ZrTi5Ga3 (P63/mcm) by DFT-r2SCAN -> avg. Bader vol. (Zr) 16.5 Å³, avg. Bader vol. (Ti) 13.1 Å³, avg. Bader vol. (Ga) 23.0 Å³
Y2In3Si2 (C2/m) by DFT-r2SCAN -> avg. Bader vol. (Y) 16.8 Å³, avg. Bader vol. (In) 24.9 Å³, avg. Bader vol. (Si) 24.0 Å³
YAg2Al3 (P6/mmm) by DFT-r2SCAN -> avg. Bader vol. (Y) 16.9 Å³, avg. Bader vol. (Ag) 24.4 Å³, avg. Bader vol. (Al) 15.3 Å³
Ba7SiN6 (Pbcn) by DFT-r2SCAN -> avg. Bader vol. (Ba) 26.0 Å³, avg. Bader vol. (Si) 3.9 Å³, avg. Bader vol. (N) 19.3 Å³